First-principles data

CaPb (P4/mmm) / r²SCAN (remark: doubtful: it includes the strain energy of another functional's geometry) / mixing energy relative to Ca and Pb in the Fm-3m structure -665.9 meV/atom
CaPb<sub>3</sub> (Pm-3m, #221) / PET-OMAD-S (machine-learned potential) (remark: doubtful: the cell and its end members may not have kept one structure) / mixing energy relative to Ca and Pb in the Fm-3m structure -368.5 meV/atom